Computed values

When TiNbMoGa (P4mm) is calculated with HSE06, the unit cell volume (4 atoms) is 64.20 Å³ and the volume per atom is 16.05 Å³.
When Al₂In₃P₂Sb₃ (#160) is calculated with LDA, the unit cell volume (hexagonal axes) is 837.3 Å³, the number of formula units Z is 3 and the volume per atom is 27.91 Å³.
We ran rev-vdW-DF2 on SnOF₂ (#74) and found that its volume of the unit cell is 238.9 Å³ and its number of atoms in the cell is 16.
We ran r²SCAN on IrCoSi₄ (#123) and found that its conventional cell volume (6 atoms) is 82.74 Å³.
We ran r²SCAN on V₂BN (#63) and found that its conventional cell volume (16 atoms) is 140.6 Å³.
When LaSeBr (#14) is calculated with r²SCAN+rVV10, the volume of the conventional unit cell (Z = 4) is 384.7 Å³.
We ran Stillinger-Weber (force field) on Zn₄SeTe₃ (#115) and found that its volume of the unit cell (8 atoms) is 215.6 Å³ and its volume per atom is 26.95 Å³.
We ran r²SCAN+rVV10 on MgS₂O₆F₂ (#147) and found that its cell volume is 143.2 Å³ and its number of formula units Z is 1.
When AuTiB (#63) is calculated with r²SCAN, the cell volume is 151.2 Å³ and the number of formula units Z is 4.
We ran PET-MAD-S 1.6 (machine-learned potential) on AlIn₂P₂As (#164) and found that its unit cell volume is 118.8 Å³, its number of formula units Z is 1 and its volume per atom is 19.80 Å³.
We ran PBEsol on ZnCa₂O₃ (#36) and found that its cell volume (24 atoms) is 347.2 Å³ and its volume per atom is 14.47 Å³.
We ran r²SCAN on PtLiAsO₅ (#2) and found that its cell volume V (32 atoms) is 354.6 Å³.